{"formula": "Ag₂MgSnS₄", "sg": "P4̄2m", "xc": "derived from AMSET without the carriers' screening of phonons (r²SCAN's bands fitted to HSE06's, with spin-orbit coupling), and from the phonons' Boltzmann equation (r²SCAN)", "dimensionless figure of merit at 600 K, optimised over electron concentration, with the phonon thermal conductivity scaled from 300 K": 0.453}